Computed values

At the r2SCAN level, Ba6Sr5 [Immm] shows a magnetization M of 0.00 μB per atom.